Simulation summary

Compound; Symmetry; Case; Theory; Calculated energy gap at the surface [eV]
GdYO3; Pnma; (012) surface, ending in YO over O; r2SCAN; 2.24